Task: estimate the DFT (r2SCAN) result for Ta₂NbGe₆ in #21.
Answer: energy above hull (E_hull) 17 meV atom⁻¹, atomization energy per atom 5.31 eV atom⁻¹, N(E_F) 0.42 per eV per atom, unenhanced Sommerfeld coefficient γ 8.91 mJ/(mol K²), density ρ 10.23 g/cc and energy of formation including the spin-orbit interaction -0.240 eV atom⁻¹